DFT results

Crystal; Space group; Method; Lattice mismatch strain on Si(111) (best symmetry-preserving match) [%]; Minimum coincidence cell area A_min on Si(111) (misfit ≤ 2%) [Å²]; in-plane strain for the best simple symmetry-conserving match to the silicon (111) substrate [%]; Misfit strain for the best simple lattice match to Si(111) [%]
ScAlCO; R-3m; DFT (r2SCAN); 2.0; 39; 17.7; 17.7